Simulation summary

Calculations on Sn2S5 [C2/m] with HSE06 yield a calculated E_gap of 1.37 eV.
With r2SCAN, we obtain for Y2Ni3Ga6 [P-62m] a σ_abs/V for a small spherical nanoparticle in water at λ = 400–700 nm of 19 μm²/μm³ and a σ_abs/V for a small spherical nanoparticle in water at λ = 700–1350 nm of 4.9 μm²/μm³.
With r2SCAN, we obtain for NiAuSe₄ [#10] a DOS at the Fermi level of 0.23 per eV per atom.
Calculations on K₅GaO₄ [#59] with r²SCAN with spin–orbit coupling yield a VB spin splitting of 0.00 meV, a spin-splitting coefficient α_VB of 0.00 eV Å, a CB spin splitting of 0.00 meV and a spin-splitting coefficient α for conduction electrons of 0.00 eV Å.
Calculations on Lu₂O₂(O₂) [#12] with r2SCAN yield a single-crystal elastic constant C46 of 8.7 GPa.
With r²SCAN+rVV10, we obtain for SrLaAgTe3 [C2/m] a zz component of the La electric-field-gradient tensor in its principal axis system of 1.67 ×10²¹ V/m², an electric field gradient asymmetry η at the lanthanum nucleus of 0.16, a magnitude of e²qQ/h at the La site of 8.29 MHz and a highest-frequency La NQR line of 1.77 MHz.
With LAK, we obtain for Cu2ZrP2 [P-3m1] (on the lattice of Cu2ZrAs2) a DOS within ~0.2 eV of E_F of 0.117 states/eV per atom.
With r2SCAN, we obtain for Ca₂HfZrN₄ [#10] a frequency-pressure slope of the highest phonon mode of 3.6 cm-1/GPa, a Grüneisen parameter of the highest-frequency mode of 1.01, a minimum phonon Gruneisen parameter with a low-frequency cutoff of 50 cm-1 of 0.86 and a bulk modulus of 178 GPa.
Calculations on NiPt₂Hg₂ [#139] with r2SCAN yield a site magnetic moment (max.) of 1.10 μ_B, a magnetisation μ_0M of 0.00 T, an abs((N_↑ − N_↓)/(N_↑ + N_↓)) at E_F of 0.00 % and an energy of the lowest non-ferromagnetic order relative to the ferromagnetic state of -6 meV per magnetic atom.
With r²SCAN+U, we obtain for MgTi₂O₄ [#88] a cell volume per atom of 11.2 Å3/atom.
With HISS, we obtain for Ag2InGaO4 [P-3m1] a calculated electronic band gap at the HISS level of 2.57 eV and an offset of the lowest direct gap above the band gap calculated with HISS of 1.09 eV.
Calculations on Ca₂Bi₂O₂Se₃ [#12] with r²SCAN with spin–orbit coupling (remark: The undoped crystal's own electrons and holes change the coefficient by 10 μV/K or more up to 10¹⁸ per cm³ at 900 K, and the second set's often at heavier doping and lower temperature too. Those values hang on the gap, and on giving electrons and holes the same relaxation time. r2SCAN usually makes a gap too narrow. HSE06 gives these bands a gap of 0.97 eV) yield an intrinsic Seebeck coefficient at 600 K with DOS scattering of 593 μV/K and an intrinsic Seebeck coefficient at 900 K with DOS scattering of 413 μV/K.
Calculations on CuBeAlSi₂S₇ [#169] with r2SCAN yield a modulus of rigidity of 27 GPa and a Young's modulus of 69 GPa.
Calculations on Mg₂NiSi [#194] with r2SCAN yield a single-crystal elastic constant C11 of 213 GPa, a single-crystal elastic constant C12 of 75.2 GPa, a single-crystal elastic constant C13 of 38.3 GPa, a single-crystal elastic constant C33 of 95.5 GPa and a single-crystal elastic constant C44 of 60.2 GPa.
With PBEsol, we obtain for Na₂CsNbO₄ [#121] (remark: doubtful) a harmonic average of the effective mass of holes over crystal directions of 2.354 mₑ.
Calculations on Ca₂LaAg₃ [#65] with r2SCAN yield a partial DOS of Ca 3d states at E_F per eV and Ca atom of 0.54, a partial DOS of La 5d states at E_F per eV and La atom of 1.25, a partial DOS of La 4f states at E_F per eV and La atom of 0.14 and a partial DOS of Ag 4d states at E_F per eV and Ag atom of 0.045.